Calculated properties

Calculations on C₂MoW (#187) with LDA yield a cell volume of 40.45 Å³ and a number of formula units Z of 1. With SCAN, we obtain for ordered In₀.₅Al₀.₅N (#187) a unit cell volume (4 atoms) of 50.23 Å³. With PBEsol, we obtain for AlIn₂PdRh₂Zr₃ (#38) a conventional cell volume (Z = 2) of 325.5 Å³. Calculations on hexagonal promethia with r2SCAN yield a conventional cell volume (Z = 1) of 75.30 Å³. Calculations on ordered CdTe₀.₈₇₅S₀.₁₂₅ (#216) with r2SCAN+rVV10 yield a cell volume V of 2131 Å³, a number of atoms in the cell of 64 and a volume per atom of 33.29 Å³. Calculations on Cl₃K₅S (#189) with PET-OMAD-S (machine-learned potential) yield a volume of the unit cell of 374.8 Å³ and a number of formula units Z of 1. With optB86b-vdW, we obtain for (SeBrF5)(SeF6)11 (P1) a volume of the conventional unit cell of 1214 Å³ and a number of formula units Z of 1. With MEAM (force field), we obtain for Co₂Fe₃Ni (#164) a volume of the unit cell of 69.83 Å³ and a number of formula units Z of 1. Calculations on MnNaSb (#129) with HSE06 yield a unit cell volume (Z = 2) of 163.0 Å³. With HSE06, we obtain for V4Co4Si3Ge (P-43m) a unit cell volume of 155.0 Å³ and a number of formula units Z of 1. Calculations on Eu3Ti2O5 (Immm) with r2SCAN+U yield a unit cell volume (20 atoms) of 287.0 Å³. Calculations on BaGa₂Pt₂ (#70) with r2SCAN yield a cell volume (40 atoms) of 924.0 Å³. With PET-OMat-S (machine-learned potential), we obtain for Ba₃Sr (#65) a cell volume of 492.1 Å³, a number of formula units Z of 2 and a volume per atom of 61.51 Å³. Calculations on AsInNi₂O₆ (#146) with PBEsol yield a volume of the unit cell (hexagonal axes) of 306.5 Å³, a number of formula units Z of 3 and a volume per atom of 10.22 Å³. With PBE, we obtain for Cu₃Te₄Zn (#164) a cell volume V (Z = 2) of 442.4 Å³. With r2SCANh, we obtain for GaGd₃O₆ (#146) a unit cell volume (hexagonal axes) of 404.2 Å³ and a number of atoms in the cell of 30. With r2SCAN, we obtain for Co₃GeNb₂ (#194) a unit cell volume (12 atoms) of 155.0 Å³ and a volume per atom of 12.92 Å³. Calculations on In4Sn2TeS (I-4) with PBEsol yield a volume of the unit cell of 529.9 Å³ and a number of formula units Z of 2. With PBE0, we obtain for C14 Fe₂Sc a cell volume (Z = 4) of 187.0 Å³ and a volume per atom of 15.58 Å³. Calculations on PdSbTa₃W₂ (#139) with r2SCAN yield a unit-cell volume (Z = 4) of 525.6 Å³ and a volume per atom of 18.77 Å³. With MACE-MPA-0 (machine-learned potential), we obtain for LuScTa2O8 (P2) a unit-cell volume of 147.9 Å³ and a number of atoms in the cell of 12. With PBEsol, we obtain for PRhSm (#109) a unit cell volume (Z = 4) of 227.2 Å³ and a volume per atom of 18.93 Å³. With HSE06+D3, we obtain for chalcopyrite CuGaTe2 (I-42d) a unit cell volume of 419.7 Å³, a number of formula units Z of 4 and a volume per atom of 26.23 Å³. With r2SCAN+rVV10, we obtain for OPaPo (#129) a cell volume V of 140.4 Å³ and a number of formula units Z of 2. With r2SCAN, we obtain for B20 AlPt a volume of the unit cell (Z = 4) of 116.1 Å³. With r2SCAN+rVV10, we obtain for MgSe₅SrZn₃ (#198) a unit cell volume (Z = 4) of 978.4 Å³. Calculations on AgAl₂Co₄Cu (#65) with MACE-MPA-0 (machine-learned potential) yield a unit cell volume of 200.4 Å³ and a number of atoms in the cell of 16. Calculations on defect chalcopyrite CdGa2S4 (I-4) with r2SCAN+rVV10 yield a unit cell volume of 313.2 Å³ and a number of formula units Z of 2. With MS1, we obtain for F₆HfKNa (#149) a unit-cell volume (Z = 1) of 159.6 Å³. Calculations on Ni₂SnU₂ (#127) with r2SCAN yield a cell volume of 196.8 Å³ and a number of atoms in the cell of 10. With LDA, we obtain for Cu₆NiTi (#25) a cell volume (8 atoms) of 91.78 Å³. With r2SCAN+U, we obtain for AgCuF₆In (#15) a volume of the unit cell (Z = 4) of 524.5 Å³.